Calculated properties

C (100) [Fd-3m] grown on CdCN2 (01-12) [R-3m] by r2SCAN+rVV10 with HSE06 band edges → barrier height for holes going from C to CdCN2 -0.264 eV, barrier height for electrons going from CdCN2 to C 1.44 eV
Cu2CdSnS4 (001) [I-42m] grown on Cs2S (001) [Pnma] by r2SCAN+rVV10 with HSE06 band edges → barrier height for holes going from Cu2CdSnS4 to Cs2S 0.15 eV, barrier height for electrons going from Cs2S to Cu2CdSnS4 -1.99 eV
RbCaF3 (110) [Pm-3m] grown on CuGaSe2 (110) [I-42d] by r2SCAN+rVV10 with HSE06 band edges → barrier height for holes going from RbCaF3 to CuGaSe2 -5.49 eV, barrier height for electrons going from CuGaSe2 to RbCaF3 1.87 eV
Bi4Ge3O12 (100) [I-43d] grown on BaHBr (001) [P4/nmm] by r2SCAN+rVV10 with HSE06 band edges → barrier height for holes going from Bi4Ge3O12 to BaHBr -1.35 eV
MoS2 (0001) [P6_3/mmc] grown on GaN (111)A [F-43m] by r2SCAN+rVV10 with HSE06 band edges → barrier height for holes going from MoS2 to GaN 1.91 eV, barrier height for electrons going from GaN to MoS2 0.35 eV
I-42d CuAlS2(101) on Fm-3m NaI(100), fit 2 by r2SCAN+rVV10 with HSE06 band edges → barrier height for holes going from CuAlS2 to NaI 0.329 eV, barrier height for electrons going from NaI to CuAlS2 -1.00 eV
MgAl2C2 (10-11) [P-3m1] grown on MgSiN2 (100) [Pna2_1] by r2SCAN+rVV10 with HSE06 band edges → barrier height for holes going from MgAl2C2 to MgSiN2 1.60 eV, barrier height for electrons going from MgSiN2 to MgAl2C2 -1.46 eV
NaCl (110) [Fm-3m] grown on Li2AgSb (110) [F-43m], fit 2 by r2SCAN+rVV10 with HSE06 band edges → barrier height for holes going from NaCl to Li2AgSb -4.90 eV, barrier height for electrons going from Li2AgSb to NaCl 1.12 eV
I-42m Zr3GeO8(001) on Pmc21 ScAlN2(010) [wurtzite (10-10)] by r2SCAN+rVV10 with HSE06 band edges → barrier height for holes going from Zr3GeO8 to ScAlN2 -2.24 eV, barrier height for electrons going from ScAlN2 to Zr3GeO8 -0.733 eV
AgAlS2 (101) [I-42d] grown on CuInS2 (101) [I-42d], fit 2 by HSE06 (remark: this method missed its lab check) → barrier height for holes going from AgAlS2 to CuInS2 -1.02 eV, barrier height for electrons going from CuInS2 to AgAlS2 0.98 eV
Cs2PtC2 (10-10) [P-3m1] grown on SrCO3 (100) [Pnma] by r2SCAN+rVV10 with HSE06 band edges → barrier height for holes going from Cs2PtC2 to SrCO3 5.24 eV, barrier height for electrons going from SrCO3 to Cs2PtC2 0.35 eV
LiBr (110) [Fm-3m] grown on KPrTe2 (10-14) [R-3m] by r2SCAN+rVV10 with HSE06 band edges (remark: 4f levels left out) → barrier height for holes going from LiBr to KPrTe2 -2.57 eV, barrier height for electrons going from KPrTe2 to LiBr 1.96 eV